When TlCuHgS<sub>2</sub> (P2/c, No. 13) is calculated with HSE, the computed VBM–CBM gap is 0.9 eV. When In5P2As2Sb (Imm2) is calculated with HSE, the computed VBM–CBM gap is 0.3 eV. When LiLa<sub>2</sub>AuO<sub>2</sub>S<sub>2</sub> (P-4m2, No. 115) is calculated with PBEsol+D3, the computed VBM–CBM gap is 1.6 eV. When FeIr<sub>4</sub> (C2/m, No. 12) is calculated with HSE, the computed VBM–CBM gap is 0.0 eV. We ran r²SCAN on ZnCr<sub>4</sub>Se<sub>3</sub>S (P-31m, No. 162) and found that its computed VBM–CBM gap is 0.0 eV. We ran r²SCAN+rVV10 on TiPt<sub>2</sub>Se<sub>6</sub> (C2/m, No. 12) and found that its computed VBM–CBM gap is 0.3 eV. When NaTaN<sub>2</sub> (R-3m, No. 166) (pressure: 7.5 GPa) is calculated with HSE06@PBE, the computed VBM–CBM gap is 2.3 eV. We ran HSE on RbTaP<sub>2</sub>O<sub>8</sub> (C2/m, No. 12) and found that its computed VBM–CBM gap is 5.0 eV. We ran HSE on Ir<sub>2</sub>CuPtAl<sub>4</sub> (C222, No. 21) and found that its computed VBM–CBM gap is 0.0 eV. When BaTa<sub>4</sub>S<sub>6</sub> (P4/mmm, No. 123) is calculated with LAK, the computed VBM–CBM gap is 0.0 eV. When Sr<sub>2</sub>Sc<sub>2</sub>O<sub>5</sub> (C2/m, No. 12) (pressure: 5 GPa) is calculated with evGW0@r²SCAN, the computed VBM–CBM gap is 5.5 eV. When AgGeCl<sub>3</sub> (R3c, No. 161) is calculated with HSE, the computed VBM–CBM gap is 4.0 eV. We ran HSE on Zn<sub>2</sub>Si<sub>2</sub>As<sub>3</sub>P (C2, No. 5) and found that its computed VBM–CBM gap is 1.8 eV. When KLi<sub>3</sub>Mn<sub>4</sub>F<sub>12</sub> (Im-3, No. 204) is calculated with HSE, the computed VBM–CBM gap is 5.4 eV. We ran r²SCAN on Zr<sub>4</sub>NiP (P4/mcc, No. 124) and found that its computed VBM–CBM gap is 0.0 eV. When Rh<sub>4</sub>Pt (Immm, No. 71) is calculated with r²SCAN, the computed VBM–CBM gap is 0.0 eV.